Calculated properties

CdSb₂O₆ in P2₁2₁2, orthorhombic by r2SCAN+rVV10 -> volume of the conventional unit cell 211.1 Å³, number of atoms in the cell 18
K2SnI6 in P21/c by DFT-r2SCAN -> volume of the conventional unit cell (Z = 2) 767.8 Å³
B2 CoHf in Pm3̄m, cubic by DFT-HSE06 -> volume of the conventional unit cell (2 atoms) 33.01 Å³
Ag₃Au₅ in Amm2, orthorhombic by DFT-r2SCAN -> volume of the conventional unit cell (Z = 2) 279.3 Å³, volume per atom 17.46 Å³
YZrNi2 in Pmn21 by DFT-r2SCAN -> volume of the conventional unit cell 145.5 Å³, number of formula units Z 2
SnGe₅ in P2₁/m, monoclinic by DFT-PBEsol -> volume of the conventional unit cell (12 atoms) 296.7 Å³, volume per atom 24.73 Å³
Hg2Mg2SSe3 in P3m1 by DFT-PBEsol -> volume of the conventional unit cell 213.1 Å³, number of formula units Z 1
silicon monochloride in P3̄m1, trigonal by r2SCAN+rVV10 -> volume of the conventional unit cell (Z = 2) 100.4 Å³